HSE06 gives VMgO<sub>2</sub> (C2/m) a magnetic moment per formula unit of 0.00 μB. r2SCAN gives GdScS3 (Pnma) a magnetic moment per formula unit of 0.00 μB. r2SCAN gives Fe2V2O7 (P-1) a net magnetic moment of 0.00 μB/formula unit. r2SCAN predicts that ScSbTe3 (R3m) has a total spin moment of 0.00 μB/formula unit. r2SCAN gives CuNi<sub>14</sub>Co (Amm2) a total magnetic moment of 11.74 μB per formula unit. r2SCAN predicts that Rb3AuC4 (I4/mmm) has a total spin moment of 0.00 μB per formula unit. r2SCAN predicts that SnCdAu<sub>2</sub> (P2<sub>1</sub>/m) has a magnetic moment of 0.00 μB/formula unit. r2SCAN+rVV10 gives PuNaCsBr<sub>6</sub> (P-31c) a net moment m per formula unit of 4.00 Bohr magnetons. r2SCAN predicts that Fe3Ga2Ge4 (Cmcm) has a total magnetic moment of 0.00 μB per formula unit. HSEsol predicts that Sr<sub>2</sub>PI (P6<sub>3</sub>/mmc) has a net magnetic moment of 0.00 μB per formula unit. PBEsol gives CuSiO<sub>3</sub> (R3c) (remark: another spin order may be lower) a total spin moment per formula unit of 1.0 μB. HSE06 gives CuAu-ordered Ga<sub>2</sub>AsP a magnetic moment per formula unit of 0.00 μB.